Task: estimate the MACE-MPA-0 (machine-learned potential) result for cubic NiO [Fm$\bar{3}$m].
Answer: unit-cell volume (8 atoms) 76.72 Å³

Q: What does MACE-MPA-0 (machine-learned potential) give for monoclinic Pt$_{3}$NiGeSi$_{3}$ [Pm]?
A: The unit-cell volume (8 atoms) is 118.7 Å³.

Q: What does Hartree-Fock give for orthorhombic CaMgV$_{4}$O$_{10}$ [Amm2]?
A: The unit-cell volume (Z = 2) is 435.9 Å³.

Q: What does HSE06 give for MgZn5STe3Se2 [Pm]?
A: The unit-cell volume (12 atoms) is 311.6 Å³.